Simulation summary

Sc2MgAg2Au2In (space group P-4m2) by r2SCAN meta-GGA => states at the Fermi level per eV per atom of its element (Sc 3d) 1.03, states at the Fermi level per eV per atom of its element (Ag 4d) 0.056, states at the Fermi level per eV per atom of its element (Au 5d) 0.076, states at the Fermi level per eV per atom of its element (In 5s) 0.031, states at the Fermi level per eV per atom of its element (In 5p) 0.35
Mg2Pd3Au3 (space group Pmmm) by r2SCAN meta-GGA => states at the Fermi level per eV per atom of its element (Pd 4d) 0.19, states at the Fermi level per eV per atom of its element (Au 5d) 0.035
tetragonal Au2PdO4 (space group No. 130) by r2SCAN meta-GGA => states at the Fermi level per eV per atom of its element (Pd 4d) 0.29, states at the Fermi level per eV per atom of its element (Au 5d) 0.065, states at the Fermi level per eV per atom of its element (O 2p) 0.046
CaYPtSi3 (space group Imm2) by r2SCAN meta-GGA => states at the Fermi level per eV per atom of its element (Ca 3d) 0.35, states at the Fermi level per eV per atom of its element (Y 4d) 0.78, states at the Fermi level per eV per atom of its element (Pt 5d) 0.24, states at the Fermi level per eV per atom of its element (Si 3p) 0.37
orthorhombic Zn9Rh2La3 (space group No. 71) by r2SCAN meta-GGA => states at the Fermi level per eV per atom of its element (La 5d) 0.96, states at the Fermi level per eV per atom of its element (La 4f) 0.10, states at the Fermi level per eV per atom of its element (Rh 4d) 0.47, states at the Fermi level per eV per atom of its element (Zn 3d) 0.010
Ni4PtCu15 (space group P4/mmm) by r2SCAN meta-GGA => states at the Fermi level per eV per atom of its element (Ni 3d) 0.72, states at the Fermi level per eV per atom of its element (Pt 5d) 0.35, states at the Fermi level per eV per atom of its element (Cu 3d) 0.21
hexagonal Ag2PtPd (space group No. 194) by r2SCAN meta-GGA => states at the Fermi level per eV per atom of its element (Pd 4d) 0.70, states at the Fermi level per eV per atom of its element (Pt 5d) 0.54, states at the Fermi level per eV per atom of its element (Ag 4d) 0.036
NdMg12 (space group I4/mmm) by r2SCAN meta-GGA => states at the Fermi level per eV per atom of its element (Nd 5d) 1.17
monoclinic InCu5 (space group No. 12) by r2SCAN meta-GGA => states at the Fermi level per eV per atom of its element (Cu 3d) 0.094, states at the Fermi level per eV per atom of its element (In 5s) 0.097, states at the Fermi level per eV per atom of its element (In 5p) 0.45
orthorhombic SnAg2Sc (space group No. 59) by r2SCAN meta-GGA => states at the Fermi level per eV per atom of its element (Sc 3d) 0.91, states at the Fermi level per eV per atom of its element (Ag 4d) 0.039, states at the Fermi level per eV per atom of its element (Sn 5s) 0.016, states at the Fermi level per eV per atom of its element (Sn 5p) 0.21
orthorhombic AlZnMg2 (space group No. 38) by r2SCAN meta-GGA => states at the Fermi level per eV per atom of its element (Zn 3d) 0.008, states at the Fermi level per eV per atom of its element (Al 3p) 0.44
tetragonal PtSc4 (space group No. 87) by r2SCAN meta-GGA => states at the Fermi level per eV per atom of its element (Sc 3d) 0.53, states at the Fermi level per eV per atom of its element (Pt 5d) 0.13